La₂AgZn₃ (space group Cm); r²SCAN; mean distance from the Zn site to its 10 nearest neighbours: 3.065 Å